Simulation summary

## Rb2Sc2HfTe6 [C2/m]
r2SCAN+rVV10 results
mh* (∥ a): 0.25 m0
mh* (∥ b): 0.26 m0
hole effective mass perpendicular to the ab plane: 9.6 m0

## F-type Sm2Si2O7
DFT (r2SCAN) results
hole effective mass mh* at 23° from [100]: 9.8 m0
hole effective mass mh* at 20° from the b* axis: 15 m0
mh* at 13° from [10−1]: 20 m0

## CsRh5S8 [C2/m]
DFT (r2SCAN) results
hole effective mass mh* at 14° from [100]: 0.87 m0
mh* (∥ b): 4.8 m0
hole effective mass mh* at 14° from the (001) normal: 6.8 m0

## Ba4Ga2Te2S5 [P4/mbm]
r2SCAN+rVV10 results
mh* (ab plane): 0.62 m0
c-axis hole effective mass: 1.9 m0

## C9H8ClNO3 [P-1]
r2SCAN+rVV10 results
mh* at 6° from [110]: 3.5 m0
mh* at 12° from [101]: 7.3 m0
mh* at 20° from [1−10]: 37 m0

## Tl3Er3ZrSe8 [R-3m]
r2SCAN+rVV10 results
mh* (ab plane): 0.59 m0
c-axis hole effective mass: 0.16 m0

## C10H20O2Si [P-1]
r2SCAN+rVV10 results
hole effective mass mh* at 12° from the b* axis: 1.9 m0
hole effective mass mh* at 2° from [100]: 11 m0

## C8H6Br4 [P-1]
r2SCAN+rVV10 results
hole effective mass mh* at 5° from [100]: 3.0 m0
hole effective mass mh* at 13° from the b* axis: 17 m0
mh* (16° from c): 29 m0

## ZnMn3O7 [R-3]
r2SCAN+U results
mh* (ab plane): 11 m0
c-axis hole effective mass: 6.4 m0

## beta-TiBr3
r2SCAN+U+rVV10 results
mh* (ab plane): 14 m0
c-axis hole effective mass: 1.0 m0

## Sr2GeAs2 [P21/c]
r2SCAN+rVV10 results
hole effective mass mh* at 13° from the (001) normal: 0.74 m0
hole effective mass mh* at 13° from [100]: 1.4 m0
mh* (∥ b): 2.8 m0

## Ca2Hf7O16 [R-3]
DFT (r2SCAN) results
mh* (ab plane): 2.9 m0
c-axis hole effective mass: 39 m0

## C17H16O2 [P21]
r2SCAN+rVV10 results
mh* (∥ b): 9.3 m0
hole effective mass perpendicular to the bc plane: 38 m0

## 6H-perovskite Ba3LuRu2O9
DFT (r2SCAN) results
mh* (ab plane): 3.3 m0

## KZnCrCl6 [P-31c]
r2SCAN+U+rVV10 results
mh* (ab plane): 11 m0
c-axis hole effective mass: 31 m0

## Cs2PtF6 [P-3m1]
DFT (r2SCAN) results
mh* (ab plane): 36 m0
c-axis hole effective mass: 10 m0